| Crystal | Symmetry | Method | Electron effective mass m_n* (density of states) [m_e] | Conduction band effective density of states N_c at 300 K [cm^-3] | Energy of the next conduction band above the lowest one [eV] | m_h* [m_e] | m_dh* [m_e] | Effective density of states in the valence band at 300 K [cm^-3] |
|---|---|---|---|---|---|---|---|---|
| Na2Sr3ThS6 | No. 12 | r2SCAN+rVV10 | 0.73 | 1.6e+19 | 0.59 | 2.6 | 3.1 | 1.4e+20 |